Simulation summary

HSE06 + SOC gives CB electrons in tetragonal PbSe2 (lead diselenide) (No. 140) a S at carrier concentration 1e+18 cm⁻³ and T = 900 K of -48 μV K⁻¹, a S at carrier concentration 1e+19 cm⁻³ and T = 900 K of -65 μV K⁻¹ and a S at carrier concentration 1e+20 cm⁻³ and T = 900 K of -107 μV K⁻¹.
r2SCAN + SOC predicts that CB electrons in gamma-orthorhombic elemental boron has a S at carrier concentration 1e+18 cm⁻³ and T = 900 K of -706 μV K⁻¹, a S at carrier concentration 1e+19 cm⁻³ and T = 900 K of -508 μV K⁻¹, a S at carrier concentration 1e+20 cm⁻³ and T = 900 K of -311 μV K⁻¹ and a S at carrier concentration 1e+21 cm⁻³ and T = 900 K of -129 μV K⁻¹.
HSE06 + SOC predicts that CB electrons in monoclinic MgSrB2O5 (No. 14) has a S at carrier concentration 1e+18 cm⁻³ and T = 900 K of -546 μV K⁻¹, a S at carrier concentration 1e+19 cm⁻³ and T = 900 K of -349 μV K⁻¹ and a S at carrier concentration 1e+20 cm⁻³ and T = 900 K of -165 μV K⁻¹.
r2SCAN + SOC predicts that p-type carriers in tetragonal Rh5TiSc2B2 (No. 127) (remark: The undoped crystal's own electrons and holes change the coefficient by 10 μV/K or more up to 10²¹ per cm³ at 300 K, up to 10²¹ at 600 K and up to 10²¹ at 900 K, and the second set's often at heavier doping and lower temperature too. Those values, of which some even have their sign reversed, hang on the overlap, and on giving electrons and holes the same relaxation time. r2SCAN can close a real gap) has a S at carrier concentration 1e+18 cm⁻³ and T = 900 K of -11 μV K⁻¹, a S at carrier concentration 1e+19 cm⁻³ and T = 900 K of -11 μV K⁻¹, a S at carrier concentration 1e+20 cm⁻³ and T = 900 K of -11 μV K⁻¹ and a S at carrier concentration 1e+21 cm⁻³ and T = 900 K of -10 μV K⁻¹.